## Mn3Ir [P63/mmc]
r2SCAN, by a search for non-collinear orders results
net moment with spins free to turn: 0.00 μB per formula unit